DFT results

crystal & symmetry & theory & remark & result \\
\hline
C$_{16}$H$_{10}$N$_{4}$O$_{5}$ & C2/c, #15 & r2SCAN+rVV10 & - & distance to the next valence band 0.06 eV \\
Pd1 Y8 & P$\bar{6}$2m, #189 & TASK & - & computed band gap 0.00 eV \\
Rh1 Ti1 V2 & F$\bar{4}$3m, #216 & DFT (r2SCAN) & - & interband ε2 (0.5 eV) 90; interband ε2 (0.75 eV) 54; interband ε2 (1 eV) 46; interband ε2 (1.25 eV) 39; interband ε2 (1.5 eV) 39; interband ε2 (2 eV) 32 \\
Hg4 Na3 Tl2 & Cccm, #66 & DFT (r2SCAN) & - & density 9.28 g/cm³; energy above competing phases -4 meV/atom; cohesive energy 1.26 eV/atom; states at Fermi level 0.21 per eV per atom \\
Fe6 Mn3 Ni4 Pd2 & P$\bar{1}$, #2 & DFT-PBEsol & doubtful & computed band gap 0.00 eV \\
CuAu6Al2 & Fmmm & DFT (r2SCAN) & - & colour CIELAB (L*) 87; colour CIELAB (a*) 2; colour CIELAB (b*) 11; colour CIELAB (C*) 11 \\
As4 Ni2 Pd2 V3 & Pm, #6 & DFT (r2SCAN) & - & mean Bader charge (V) 1.17 e; mean Bader charge (Ni) -0.12 e; mean Bader charge (Pd) -0.41 e; mean Bader charge (As) -0.61 e \\
Ta4RhPt3 & C2/m & DFT (r2SCAN) & - & mean Bader basin volume (Ta) 13.5 Å³; mean Bader basin volume (Rh) 16.7 Å³; mean Bader basin volume (Pt) 19.0 Å³ \\